MoWC (space group R3m) by SevenNet-l3i5 (machine-learned potential) => Hill shear modulus 76.88 GPa, E_Hill 208.4 GPa, C11 325.8 GPa, C12 180.3 GPa, C13 193.2 GPa, C33 380.6 GPa
CdZnCl2Br2 (space group Cm), sheet, 2 layers by SCAN => theoretical band gap 3.9 eV
AlBN₂ (space group P3m1), -1.5% uniaxial deformation along [1-100] by PBE+D4 => atomic volume 8 Å^3/atom
VFeMnO₄ (space group Imma) by r2SCAN+U => site magnetic moment (max.) 4.08 μ_B, magnetisation μ0M 0.30 T